Compound; Space group; Functional; Result
α-MoO₃; Pnma; HSE; "unit cell volume 207.8 Å³; number of atoms in the cell 16"
Ag₆AuS₄; Cm; r²SCAN; unit cell volume (Z = 2) 448.1 Å³
Sr₂OS; R3̄m; MACE-MPA-0 (machine-learned potential); "conventional cell volume (hexagonal axes) 266.3 Å³; number of formula units Z 3"
InGaN₂; Ima2; PET-MAD-S 1.6 (machine-learned potential); "unit cell volume 429.2 Å³; number of atoms in the cell 32"
Cs₂NaCuSe₆; C2; r2SCAN+rVV10; unit-cell volume (20 atoms) 616.0 Å³
V₂Rh₂GaAl; P6̄m2; MACE-MPA-0 (machine-learned potential); "volume of the conventional unit cell 84.49 Å³; number of formula units Z 1"
Tm₂O₂Se; P3̄m1; r²SCAN; volume of the conventional unit cell (Z = 1) 81.70 Å³
Cd₃MgSSe₃; P3m1; r²SCAN; "unit cell volume 218.5 Å³; number of formula units Z 1; volume per atom 27.32 Å³"